Simulation summary

According to HSE06, the BaSrCu2O4(1 0 0) surface in Amm2, #38 (BaCuO2 termination above SrCuO2, from the bulk band edges) has a surface electron affinity of 0.9 eV. At the PBEsol+D3(BJ) level, the HgSe(1 0 0) surface in Pmn21, #31 (15.8 Å slab) shows a surface electron affinity of 4.8 eV. At the HISS level, the (100) surface of Cd2Hg2ZnSe5 in I-4m2 (6.4 Å film) shows a surface electron affinity of 4.1 eV. According to r²SCAN, the NaBS2(11-20) surface in R-3c, #167 (Na2S termination above S, from the bulk band edges) has a surface electron affinity of 1.8 eV. According to r²SCAN, the (110) surface of Pb2ZrTiO6 in I4mm (ending in ZrTiO4 over Pb2O2, from the bulk band edges) has a surface electron affinity of 2.6 eV. At the r²SCAN level, the (110) surface of GdNbO4 in C2/c (ending in GdO over O, from the bulk band edges) shows a surface electron affinity of 1.4 eV. At the HSE06 level, the BaRu2O6(11-20) surface in P-31m, #162 (2 O termination above O, from the bulk band edges) shows a surface electron affinity of 4.1 eV. According to HSE06, the Sr2Cu2ZrS5(0 1 0) surface in C2/m, #12 (Sr2Cu2ZrS5 termination above Sr2Cu2ZrS5, from the bulk band edges) has a surface electron affinity of 3.8 eV. According to HSE06, the (110) surface of KGdW2O8 in C2/c (ending in 3 O over W2O2, from the bulk band edges) has a surface electron affinity of 2.5 eV. According to HSE06, the Cu(SCN)2(1 0 0) surface in P-1, #2 (S termination above C, from the bulk band edges) has a surface electron affinity of 4.8 eV. At the r²SCAN level, the LiMg2RuH7(10-11) surface in P63/mmc, #194 (MgH3 (out of LiMgH3) termination above H (out of MgH2), Ru, MgH (out of MgH2) and LiMgH3, from the bulk band edges) shows a surface electron affinity of 2.2 eV. At the HISS+SOC level, the (010) surface of Rb4Au2O in C2/m (8.7 Å film) shows a surface electron affinity of 1.4 eV. According to HSE06, the (001) surface of Sr2GeO4 in P21/c (ending in SrO over O, from the bulk band edges) has a surface electron affinity of -0.1 eV. According to r²SCAN, the BaCuScS3(0 1 1) surface in Cmcm, #63 (Cu termination above 2 S, from the bulk band edges) has a surface electron affinity of 4.1 eV. At the PBEsol level, the Cd4HgSeTe4(1 0 0) surface in Imm2, #44 (9.1 Å slab) shows a surface electron affinity of 4.1 eV. According to HSE06, the Sr(H2PO2)2(1 1 0) surface in C2/c, #15 (H termination above a half layer of O and P, from the bulk band edges) has a surface electron affinity of 0.7 eV. According to r²SCAN, the (010) surface of Sr3Cd2P4 in C2/m (8.6 Å film) has a surface electron affinity of 2.7 eV. According to HSE06, the (11-20) surface of InBiTe2 in R-3m (4.5 Å film) has a surface electron affinity of 3.7 eV. At the r²SCAN level, the Ba3Si4(1 0 0) surface in P42/mnm, #136 (Si termination above 3 Si, Ba and 4 Ba, from the bulk band edges) shows a surface electron affinity of 3.7 eV. At the r²SCAN level, the (100) surface of Li3SbS3 in Pna21 (ending in S over Li, from the bulk band edges) shows a surface electron affinity of 3.1 eV. At the HSE06 level, the Li2PbO3(0 1 0) surface in C2/c, #15 (13.9 Å slab) shows a surface electron affinity of 3.7 eV. At the r²SCAN level, the Cu2GaAlSe4(1 0 1) surface in I-4, #82 (Cu termination above Se, Cu, Se and Ga, from the bulk band edges) shows a surface electron affinity of 4.1 eV. According to r²SCAN, the (0 0 1) face of YO(OH) in P21/m, #11 (O termination above H, from the bulk band edges) has a surface electron affinity of 0.1 eV. According to r²SCAN+rVV10, the C8H7NdO9(0 0 1) surface in P-1, #2 (O (out of HO) termination above O, a half layer of C, H, H (out of HO) and HO, from the bulk band edges) (remark: 4f levels left out) has a surface electron affinity of 4.3 eV.